Simulation summary

Bi3In4S10 [P-1, no. 2] was studied in r²SCAN, where its E(VB) − E(VB−1) equals 0.00 eV.
Within r²SCAN, Ag2HF3 [P-1] is found to have an E(VB) − E(VB−1) of 0.10 eV.
Tl4ScBr7 [C2/m] was studied in r2SCAN+rVV10, where its E(VB) − E(VB−1) equals 0.18 eV.
Ag2TeO3 [P21/c] was studied in r²SCAN, where its E(VB) − E(VB−1) equals 0.02 eV.
Within r2SCAN+rVV10, C19H16O3 [P-1, no. 2] is found to have an E(VB) − E(VB−1) of 0.08 eV.
KRh(SO4)2 [C2/m] was studied in r²SCAN, where its E(VB) − E(VB−1) equals 0.21 eV.
Within r²SCAN, Na2Si2O5 [P2_1/c, no. 14] is found to have an E(VB) − E(VB−1) of 0.00 eV.
Within r²SCAN, Fr3LaF6 [C2/m] is found to have an E(VB) − E(VB−1) of 0.00 eV.
Te4O9 [R-3, no. 148] was studied in r2SCAN+rVV10, where its E(VB) − E(VB−1) equals 0.02 eV.
C7H5NO3S [P2_1/c, no. 14] was studied in r2SCAN+rVV10, where its E(VB) − E(VB−1) equals 0.00 eV.
CaZn2P2 [P-3m1] was studied in r²SCAN, where its E(VB) − E(VB−1) equals 0.00 eV.
Within r²SCAN, Mg2ZnAs2 [Ibam, no. 72] is found to have an E(VB) − E(VB−1) of 0.25 eV.
Ta2W2O11 [R-3m, no. 166] was studied in r2SCAN+rVV10, where its E(VB) − E(VB−1) equals 0.01 eV.
Cs2PtU3O12 [R-3m, no. 166] was studied in r²SCAN, where its E(VB) − E(VB−1) equals 0.20 eV.
Within r2SCAN+rVV10, CsYSnTe3 [P2_1/m, no. 11] is found to have an E(VB) − E(VB−1) of 0.28 eV.
Na4Au2SbP [Amm2] was studied in r²SCAN, where its E(VB) − E(VB−1) equals 0.10 eV.
Within r2SCAN+U, Cs2NiF6 [Fm-3m, no. 225] is found to have an E(VB) − E(VB−1) of 0.00 eV.
Within r²SCAN, NdGaGe2O7 [P2_1/c, no. 14] is found to have an E(VB) − E(VB−1) of 0.00 eV.
C12H13Br2N3Pd [P-1, no. 2] was studied in r2SCAN+rVV10, where its E(VB) − E(VB−1) equals 0.00 eV.
Sr3(SH)4S [P-3m1, no. 164] was studied in r2SCAN+rVV10, where its E(VB) − E(VB−1) equals 0.00 eV.
RbTlCaCl4 [I4mm, no. 107] was studied in r2SCAN+rVV10, where its E(VB) − E(VB−1) equals 0.15 eV.
C24H22N4O8S2 [P-1, no. 2] was studied in r2SCAN+rVV10, where its E(VB) − E(VB−1) equals 0.02 eV.
Within r²SCAN, Ce5Y2O13 [R3m, no. 160] is found to have an E(VB) − E(VB−1) of 0.08 eV.
BaSe2 [I4/mmm, no. 139] was studied in r2SCAN+rVV10, where its E(VB) − E(VB−1) equals 0.00 eV.